DFT results

[GGA-PBEsol] MgPdSn [F-43m], wavelength: 633, thickness: 10: lowest plasma energy Ep over electric-field directions = 7.45 eV, intermediate principal plasma energy normalized to the largest = 1, transparency bandwidth above the lowest plasmon energy = 0.00 eV, reflectivity at 633 nm = 87 %, −ε′/ε″ (633 nm) = 4.00, color coordinate L* = 88
[r²SCAN] CuZnSe2 [I-42d]: lowest plasma energy Ep over electric-field directions = 3.49 eV, intermediate principal plasma energy normalized to the largest = 0.89, planar-surface αs = 53 %, visible light transmission (VLT) at 10 nm film thickness = 89 %, −ε′/ε″ (633 nm) = 0.00, reflectivity at 633 nm = 12 %